First-principles data

Q: What does DFT-r2SCAN give for Cd2SeS (space group P-4m2)?
A: The ρ_calc is 5.15 g/cm3, the formation energy with respect to competing phases is 7 meV per atom and the cohesive energy (E_coh) is 2.69 eV/atom.

Task: estimate the DFT-r2SCAN result for intermetallic LiTiRhPb (space group No. 216) (uniaxial [001] strain of +1%, laterally clamped).
Answer: lowest ω_opt(Γ) (< 0 if imaginary) 157.9 cm^-1, direction-averaged optical dielectric constant 21.40 and static refractive index n(0) averaged over directions 4.626

Task: estimate the HSE06+BSE result for Sr3CaS4 (space group Pm-3m).
Answer: n(589 nm) with excitonic effects 2.365

Task: estimate the DFT-HSE06 result for cubic double perovskite Ba2CaMoO6(100) (O-terminated, with 2 Ba beneath, from the bulk band edges).
Answer: surface ionisation energy 5.37 eV